## PdAl$_{6}$Ge$_{2}$ (P-62m, no. 189)
r2SCAN meta-GGA results
unit cell volume (9 atoms): 150.7 Å³